With r2SCAN meta-GGA, we obtain for K4PuF10 [I4/m] an energy above hull of 36 meV/atom, a cohesive energy of 4.07 eV/atom, a states at Fermi level of 0.38 per eV per atom, an unenhanced Sommerfeld coefficient of 13.5 mJ/(mol K²), a density of 3.77 g/cm³ and a formation energy with spin-orbit coupling of -3.064 eV/atom.